DFT results

r²SCAN+rVV10 predicts that amorphous Hf0.62Zr0.16Al0.11La0.11O1.89 (remark: a learned potential made the glass) has a ρ of 7.851 g/cm3, a Young modulus of 132.262 GPa, a cation coordination number (mean) of 6.312, a mean nearest-neighbour bond distance of 2.141 Å and a ΔE_form of -3.675 eV/atom.